Simulation summary

formula; space group; theory; result
SbS3; P-1; r2SCAN+D3(BJ); volume of the conventional unit cell (Z = 2) 217.2 Å³
LaYTiO₅; Pnma; r2SCAN; unit cell volume (Z = 4) 399.4 Å³